GAM predicts that PdPtFe2 [P4/mmm] has a total spin moment per formula unit of 6.93 μB.